- orthorhombic Ca3MgO4 in Cmmm, #65, uniaxial [001] strain of -1.6%: r²SCAN+D3(BJ) lowest optical-branch frequency at the BZ center (negative for an imaginary mode) 164.1 1/cm, one-third of the trace of the high-frequency dielectric tensor 3.483, n_∞ (orientational average) 1.866